DFT results

formula	space group	case	functional	result
Cs4KCuO2S	P4/mmm	-	r²SCAN+rVV10	E_above_hull 48 meV per atom; cohesive energy 3.07 eV/atom; crystal density 3.94 g/cm³
monoclinic Sr2Cu2ZrSe5	C2/m	(10-1) surface plane, Cu termination above Se, from the bulk band edges	HSE	CBM depth below vacuum 4.58 eV
monoclinic CaReN3	C2/c	-	r²SCAN	Re–N nearest-neighbor distance 1.73 angstrom; Ca–N nearest-neighbor distance 2.37 angstrom
monoclinic Cu2Ge3Te4	C2/m	-	r²SCAN+rVV10	principal component of the electric field gradient at the copper site -1.77 ×10²¹ V/m²; EFG asymmetry (Cu) 0.75; magnitude of CQ(Cu) 9.41 MHz; highest nuclear quadrupole resonance frequency of copper 5.13 MHz
tetragonal La2Co2GeSi	P4mm	double counting: fixed, kelvin: 600	PBEsol+DMFT at 600 K with a fixed double counting, paramagnetic	DMFT-calculated electronic gap of the paramagnet 0.0 eV; ratio of the DMFT effective mass to the band mass 1.80; DMFT-calculated electronic heat capacity coefficient per f.u. 29.4 mJ/(mol K²); largest long-time local moment (z component, paramagnetic DMFT) 0.40 μ_B; maximum root-mean-square z component of the instantaneous local moment in DMFT 1.47 μ_B
tetragonal Ti8Mo2CoNi	I4/mmm	-	PET-OMat-S (machine-learned potential)	average volume per atom 15.4 A^3/atom
hexagonal NaBaP	P-62m	-	HSE06 + SOC	intrinsic Seebeck coefficient at 900 K with DOS scattering -542 μV K⁻¹
orthorhombic BaPd2Sn	Pmmn	-	r²SCAN	shear modulus 17.8 GPa; Young's modulus 48.1 GPa; ν 0.35; crystal density 7.50 g/cm³; inverse volume compressibility 52.0 GPa; universal anisotropy index (5G_V/GR + KV/KR − 6) 1.4
lead fluoride (110) on top of calcium hydride iodide (001)	-	-	r²SCAN+rVV10 with HSE06 band edges	valence band lineup (PbF2 measured from CaHI) -0.66 eV
tetragonal HfWO4	I41/amd	-	r²SCAN+U	shear modulus 148 GPa; Young's modulus 378 GPa
monoclinic Cs3Rb3H3BrCl2	Cm	-	r²SCAN	average volume per atom 35.7 A^3/atom
triclinic KMnFe2Br8	P1	-	r²SCAN+U+rVV10	E_above_hull 69 meV per atom; crystal density 3.76 g/cm³
orthorhombic LiAlSiO4·H2O	Pna21	-	r²SCAN shifted to the HSE06 gap	E_onset (direct absorption, α = 1/μm) 7.84 eV; calculated optical absorption onset relative to Eg 1.15 eV; E_onset (direct absorption, α = 10/μm) 8.30 eV; direct optical absorption coefficient α at λ = 589 nm 0.00 per μm; ideal solar cell efficiency η (thickness L = 0.5 μm, direct absorption) 0.0 %
orthorhombic Ba5SrCa2	Pmc21	-	r²SCAN	principal component of the electric field gradient at the strontium site 1.21 ×10²¹ V/m²; EFG asymmetry (Sr) 0.50; magnitude of CQ(Sr) 8.90 MHz; highest nuclear quadrupole resonance frequency of strontium 1.45 MHz
Pd5ZnIn4	P4/mmm	-	r²SCAN	color coordinate L* 73; CIELAB a* 15; color parameter b* 7; C*ab 16
Ti4NbC3N2	R-3m	-	r²SCAN	unit-cell parameter a 3.059 angstrom; c 37.55 angstrom; crystal density 5.706 g/cm³; nearest-neighbor distance averaged over all atoms 2.149 angstrom